Crystal & Space group & Method & Result \\
\hline
hexagonal diamond Si & P63/mmc & LDA & unit cell volume 79.85 Å³; number of atoms in the cell 4 \\
Ti3HfAl2C2 & P3m1 & r2SCAN+D3(BJ)-ATM+SOC & unit cell volume 115.2 Å³; number of formula units Z 1 \\
RbCdGeAs2 & P-1 & HSE06 & unit cell volume 571.5 Å³; number of atoms in the cell 20 \\
Ru4Co3 & R-3m & PBEsol & unit cell volume (hexagonal axes) 255.0 Å³; number of formula units Z 3 \\
Sc2Ti2O7 & C2/m & r2SCAN & unit cell volume 287.8 Å³; number of formula units Z 2; volume per atom 13.08 Å³ \\
Ba2CaO3 & Immm & MACE-MPA-0+D3(BJ) (machine-learned potential) & unit cell volume (12 atoms) 224.2 Å³; volume per atom 18.69 Å³ \\
geikielite (MgTiO3) & R-3 & PET-OMAD-S (machine-learned potential) & unit cell volume (hexagonal axes) 305.8 Å³; number of formula units Z 6 \\
CdSn3O4 & P4mm & PBE+D3(BJ) & unit cell volume (Z = 1) 135.0 Å³ \\
RuPdSi4 & R-3m & PBEsol & unit cell volume (hexagonal axes) 274.5 Å³; number of formula units Z 3 \\
Ba2NbZrO6 & P4/mmm & PBE & unit cell volume (Z = 1) 146.4 Å³ \\
CuMoF6 & R-3 & PBEsol & unit cell volume (hexagonal axes) 313.3 Å³; number of formula units Z 3 \\
Zr2AuGa & I4/mmm & PET-OMat-S (machine-learned potential) & unit cell volume (Z = 2) 155.1 Å³ \\
wurtzite AlAs & - & rSCAN & unit cell volume (Z = 2) 91.55 Å³; volume per atom 22.89 Å³ \\
MgZrIrGa & F-43m & vdW-DF & unit cell volume (16 atoms) 277.7 Å³ \\
Pr2Ir3Al9 & Cmcm & r2SCAN & unit cell volume 963.8 Å³; number of atoms in the cell 56 \\
La3YSc2O6 & C2/m & r2SCAN & unit cell volume (24 atoms) 479.4 Å³ \\
Cs2Pt & Pn-3m & r2SCAN+rVV10 & unit cell volume 371.9 Å³; number of formula units Z 2; volume per atom 61.99 Å³ \\
cubic DyH2 & - & SevenNet-l3i5 (machine-learned potential) & unit cell volume 140.5 Å³; number of formula units Z 4; volume per atom 11.71 Å³ \\
K2Si4O9 & P-3 & r2SCAN & unit cell volume 241.3 Å³; number of atoms in the cell 15 \\
In5GaP6 & P31m & PET-MAD-S 1.6+D3(BJ) (machine-learned potential) & unit cell volume 292.4 Å³; number of atoms in the cell 12; volume per atom 24.37 Å³ \\
InAlPSb & P-4m2 & PET-OMat-S (machine-learned potential) & unit cell volume (8 atoms) 224.3 Å³ \\
LiMn2Sn & I4/mmm & r2SCAN & unit cell volume 135.8 Å³; number of atoms in the cell 8; volume per atom 16.97 Å³ \\
Na2LiAgAu2Se3 & C2/m & r2SCANh & unit cell volume 906.5 Å³; number of formula units Z 4; volume per atom 25.18 Å³ \\
In3AlN4 & Cm & r2SCAN & unit cell volume (16 atoms) 226.7 Å³; volume per atom 14.17 Å³ \\